DFT results

1. cubic Fe1 V1 (Pm-3m): r2SCAN unit cell volume (Z = 1) 25.30 Å³, volume per atom 12.65 Å³
2. orthorhombic N4 Ta1 W3 (Cmm2): r2SCAN unit cell volume (16 atoms) 165.2 Å³
3. tetragonal B1 Mn1 Y1 (P4/nmm): r2SCAN unit cell volume 100.6 Å³, number of atoms in the cell 6
4. Ta6Nb3Mo (P21/m): r2SCAN unit cell volume 355.4 Å³, number of atoms in the cell 20, volume per atom 17.77 Å³
5. Pb5SSe4 (P-1): r2SCAN unit cell volume (10 atoms) 288.9 Å³
6. cubic Cu3 Ta1 (Fm-3m): r2SCAN unit cell volume 208.2 Å³, number of atoms in the cell 16, volume per atom 13.01 Å³
7. hexagonal Ge2 Ir1 Y6 (P-62m): r2SCAN unit cell volume 228.8 Å³, number of formula units Z 1, volume per atom 25.42 Å³
8. wolframite InTaO4 (P2/c): r²SCAN+rVV10 unit cell volume 143.9 Å³, number of formula units Z 2